DFT results

With GGA-PBE, we obtain for Hf3Ge3N8 (space group R3) a unit cell volume (hexagonal axes) of 572.1 Å³ and a number of atoms in the cell of 42.
Calculations on TaSn2 (space group P6_422) with r²SCAN yield a unit cell volume of 185.0 Å³, a number of formula units Z of 3 and a volume per atom of 20.55 Å³.
With GGA-PBEsol, we obtain for Cu2AuAl (space group Fm-3m) a unit cell volume of 217.0 Å³ and a number of formula units Z of 4.
With r²SCAN, we obtain for TmHf4Ni5 (space group Cmmm) a unit cell volume (Z = 2) of 325.8 Å³.
With non-SCC DFTB (tight binding), we obtain for SiC (space group P6_3/mmc) a unit cell volume of 46.02 Å³ and a number of formula units Z of 2.
Calculations on Ba3AsTe (space group Fddd) with r²SCAN yield a unit cell volume (80 atoms) of 3949 Å³.
Calculations on NaInSnO4 (space group I-4) with GGA-PBEsol yield a unit cell volume of 253.9 Å³ and a number of atoms in the cell of 14.
With r²SCAN, we obtain for Sc2TiN3 (space group I4/mmm) a unit cell volume of 128.0 Å³, a number of formula units Z of 2 and a volume per atom of 10.66 Å³.